Simulation summary

rVV10 predicts that Hf2TiTe6 (space group R-3) has a volume of the unit cell (hexagonal axes, Z = 3) of 817.3 Å³.
optPBE-vdW gives Sn3Ge3SeSTe4 (space group Cm, #8) a volume of the unit cell of 714.6 Å³ and a number of formula units Z of 2.
r2SCAN predicts that Al2GaAg8 (space group C2/m, #12) has a volume of the unit cell of 367.4 Å³, a number of atoms in the cell of 22 and a volume per atom of 16.70 Å³.
r2SCAN predicts that CuNaH3 (space group I4/mmm, #139) has a volume of the unit cell (20 atoms) of 166.6 Å³ and a volume per atom of 8.330 Å³.
r2SCAN gives BaCdSbH (space group P3m1) a volume of the unit cell of 104.3 Å³ and a number of atoms in the cell of 4.
r2SCAN gives InTlSrBaI6 (space group R3, #146) a volume of the unit cell (hexagonal axes, 30 atoms) of 1501 Å³.
r²SCAN+rVV10 predicts that Sr3Ge2O7 (space group I4/mmm, #139) has a volume of the unit cell of 288.7 Å³ and a number of atoms in the cell of 24.
rev-vdW-DF2 gives CuAsO4 (space group C2/m) a volume of the unit cell (Z = 2) of 131.9 Å³.
PET-MAD-S 1.6 (machine-learned potential) gives Pb3SnS4 (space group R-3m) a volume of the unit cell (hexagonal axes) of 631.0 Å³ and a number of atoms in the cell of 24.
SevenNet-l3i5 (machine-learned potential) gives Sn2GeSi3P8 (space group Pm, #6) a volume of the unit cell of 345.3 Å³, a number of formula units Z of 1 and a volume per atom of 24.66 Å³.
PET-MAD-S 1.6 (machine-learned potential) gives Al4NP2Sb (space group P-4m2, #115) a volume of the unit cell (8 atoms) of 153.6 Å³.
PBEsol gives Au3AsS3 (space group R3c) a volume of the unit cell (hexagonal axes) of 865.6 Å³ and a number of formula units Z of 6.
HSE06 gives GaZn2NO2 (space group Cmc21, #36) a volume of the unit cell of 284.3 Å³ and a number of atoms in the cell of 24.
r2SCAN gives Ni8BAs2 (space group C2/m) a volume of the unit cell (22 atoms) of 236.9 Å³.
r²SCAN+D3(BJ) predicts that Hf2WS2Se4 (space group P3m1) has a volume of the unit cell (Z = 1) of 207.1 Å³.
r2SCAN predicts that LiEuN (space group P42/mmc) has a volume of the unit cell (6 atoms) of 98.64 Å³.
r2SCAN predicts that Al2GaP3 (space group C2221, #20) has a volume of the unit cell (Z = 4) of 489.8 Å³.
PET-OMAD-S (machine-learned potential) predicts that Ta3WMo2 (space group Amm2) has a volume of the unit cell of 197.4 Å³ and a number of formula units Z of 2.
PBEsol gives Al2CaSb2 (space group R-3m, #166) a volume of the unit cell (hexagonal axes, 15 atoms) of 420.1 Å³ and a volume per atom of 28.00 Å³.
rVV10 gives Zr3TaSe8 (space group R-3m) a volume of the unit cell (hexagonal axes, Z = 3) of 926.5 Å³.
r2SCAN predicts that NiCo2Si6 (space group P-3m1, #164) has a volume of the unit cell (Z = 1) of 113.3 Å³ and a volume per atom of 12.59 Å³.
PBE0 predicts that Al5Bi3O12 (space group Ia-3d, #230) has a volume of the unit cell (160 atoms) of 1838 Å³ and a volume per atom of 11.49 Å³.
r2SCAN gives Li2NbSbO6 (space group R-3) a volume of the unit cell (hexagonal axes) of 314.3 Å³ and a number of atoms in the cell of 30.
LDA predicts that Au2CoSc3 (space group P4/mmm, #123) has a volume of the unit cell of 101.3 Å³ and a number of formula units Z of 1.